First-principles data

DFT (PBEsol) gives Y2Ni5Si2 in P4/mmm a volume of the conventional unit cell (Z = 1) of 128.3 Å³.
DFT (PBEsol) predicts that double perovskite barium erbium niobate has a volume of the conventional unit cell of 589.5 Å³ and a number of formula units Z of 4.
DFT (PBE) gives In$_2$GaP$_2$As in No. 44 a volume of the conventional unit cell (12 atoms) of 306.0 Å³.
HSE06+D3 gives H4NI in P4/nmm a volume of the conventional unit cell (12 atoms) of 165.6 Å³.
DFT (PBEsol) predicts that AuCuAsO$_4$ in No. 82 has a volume of the conventional unit cell (Z = 2) of 180.2 Å³ and a volume per atom of 12.87 Å³.
DFT (PBEsol) predicts that AuCu3-type ScIn3 in Pm-3m has a volume of the conventional unit cell of 88.14 Å³ and a number of atoms in the cell of 4.
DFT (PBEsol) predicts that Hg$_3$ZnS$_2$Te$_2$ in No. 25 has a volume of the conventional unit cell of 223.9 Å³, a number of formula units Z of 1 and a volume per atom of 27.98 Å³.
HSE12s+SOC predicts that HfBi2 in P4/nmm has a volume of the conventional unit cell (Z = 2) of 160.7 Å³.
r2SCAN meta-GGA predicts that MnNi6Cu in Fm-3m has a volume of the conventional unit cell (32 atoms) of 350.4 Å³.
DFT (PBE) gives AgO in No. 223 a volume of the conventional unit cell (16 atoms) of 216.0 Å³.
DFT (PBEsol) gives ZrNbSi4 in Amm2 a volume of the conventional unit cell (12 atoms) of 185.7 Å³ and a volume per atom of 15.47 Å³.
PET-OMAD-S+D3(BJ) (machine-learned potential) predicts that Zn₃ScAlS₆ in R3m has a volume of the conventional unit cell (hexagonal axes, 33 atoms) of 631.1 Å³.
PET-OMat-S (machine-learned potential) predicts that In$_5$B$_2$AsSb$_6$ in No. 160 has a volume of the conventional unit cell (hexagonal axes) of 1262 Å³ and a number of atoms in the cell of 42.
r2SCAN meta-GGA predicts that HoTiGe in No. 129 has a volume of the conventional unit cell of 124.1 Å³ and a number of atoms in the cell of 6.
r²SCAN+D4 gives NaCd$_2$Ga in No. 216 a volume of the conventional unit cell of 331.2 Å³, a number of formula units Z of 4 and a volume per atom of 20.70 Å³.
r²SCAN+rVV10 gives BaAlC3 in P6/mmm a volume of the conventional unit cell (10 atoms) of 171.2 Å³ and a volume per atom of 17.12 Å³.
PET-OMat-S (machine-learned potential) predicts that Sn$_2$HgSeTe$_2$ in No. 156 has a volume of the conventional unit cell (Z = 1) of 179.0 Å³ and a volume per atom of 29.84 Å³.
TM predicts that Zr2PbO2 in I4/mmm has a volume of the conventional unit cell (10 atoms) of 161.9 Å³.
r²SCAN+rVV10 predicts that CsSn$_2$O$_2$F$_5$ in No. 65 has a volume of the conventional unit cell (20 atoms) of 367.4 Å³.
DFT (PBEsol) gives TaNbC2 in Pm a volume of the conventional unit cell of 131.8 Å³ and a number of atoms in the cell of 12.
HSE06 hybrid DFT predicts that BaIn2 in Imma has a volume of the conventional unit cell (Z = 4) of 391.0 Å³ and a volume per atom of 32.58 Å³.
SevenNet-0 (machine-learned potential) gives Sc$_3$N in No. 167 a volume of the conventional unit cell (hexagonal axes) of 443.8 Å³ and a number of atoms in the cell of 24.
HSE06 hybrid DFT gives Na$_2$AcLuS$_4$ in No. 10 a volume of the conventional unit cell (8 atoms) of 197.8 Å³.
r2SCAN meta-GGA gives fcc Pb a volume of the conventional unit cell of 124.7 Å³ and a number of atoms in the cell of 4.